First-principles data

[DFT (r2SCAN)] monoclinic Zr2Ta3Ge4 (P2_1/c, #14): cell volume (Z = 2) = 313.2 Å³
[DFT-PBE] orthorhombic Al2SeS (Pmn2_1, #31): cell volume = 204.0 Å³, number of formula units Z = 2, volume per atom = 25.49 Å³
[DFT-PBEsol] hexagonal YGa2 (P6/mmm, #191): cell volume = 60.54 Å³, number of formula units Z = 1
[DFT (r2SCAN)] La5Pt2Si2 (Cmce): cell volume = 982.1 Å³, number of atoms in the cell = 36
[DFT-PBEsol] MgCd3STe3 (R3m): cell volume (hexagonal axes) = 757.4 Å³, number of formula units Z = 3, volume per atom = 31.56 Å³
[DFT-PBEsol] Pt5ZnSe (P4/mmm): cell volume (7 atoms) = 110.3 Å³
[DFT (r2SCAN)] WFe4Zn (F-43m): cell volume (24 atoms) = 299.8 Å³, volume per atom = 12.49 Å³
[DFT-PBEsol] tetragonal Mg3Cu4Al (I4/mmm, #139): cell volume = 230.3 Å³, number of atoms in the cell = 16
[hybrid DFT (HSE06)] Mn4AlZn3 (I4/mmm): cell volume (Z = 2) = 247.8 Å³
[DFT (r2SCAN)] hexagonal Co3SnGe2 (P6/mmm, #191): cell volume = 85.86 Å³, number of formula units Z = 1, volume per atom = 14.31 Å³
[DFT (r2SCAN)] hexagonal Li3La3PbSn2 (P-62m, #189): cell volume (Z = 1) = 250.2 Å³
[r²SCAN+rVV10] hexagonal Ta4Fe3 (P6/mmm, #191): cell volume (7 atoms) = 103.8 Å³, volume per atom = 14.83 Å³
[PET-OMat-S (machine-learned potential)] tetragonal MgMoNi2C (P4/mmm, #123): cell volume (5 atoms) = 61.71 Å³
[rev-vdW-DF2] rhombohedral KNS3 (R3m, #160): cell volume (hexagonal axes) = 344.8 Å³, number of atoms in the cell = 15
[DFT (r2SCAN)] NaBeAs (P4/nmm): cell volume (6 atoms) = 103.3 Å³, volume per atom = 17.21 Å³
[PET-OMat-S (machine-learned potential)] CdMnTe2 (Pmn21) (remark: not the ground state): cell volume (8 atoms) = 272.9 Å³
[rev-vdW-DF2] NbAs (I41md): cell volume = 143.2 Å³, number of atoms in the cell = 8, volume per atom = 17.90 Å³
[r²SCAN+U] rhombohedral Zn2FeTi2AsP6O24 (R3, #146): cell volume (hexagonal axes) = 1324 Å³, number of formula units Z = 3
[PBE+D3(BJ)] monoclinic ordered AlTe0.5Se0.25S0.25 (Cm, #8): cell volume = 427.0 Å³, number of atoms in the cell = 16, volume per atom = 26.69 Å³
[DFT (r2SCAN)] Hf18Si11N22 (P-62m): cell volume = 658.4 Å³, number of formula units Z = 1
[DFT-PBEsol] 4H diamond (carbon): cell volume (8 atoms) = 44.97 Å³, volume per atom = 5.622 Å³
[DFT (r2SCAN)] tetragonal LiSnO3 (P4mm, #99): cell volume (5 atoms) = 65.76 Å³
[DFT-PBE] monoclinic Hf2ZrN2 (P2/m, #10): cell volume = 140.9 Å³, number of atoms in the cell = 10
[DFT-PBE] tetragonal ordered GaTe0.5S0.5 (P4/mmm, #123): cell volume = 90.40 Å³, number of atoms in the cell = 4, volume per atom = 22.60 Å³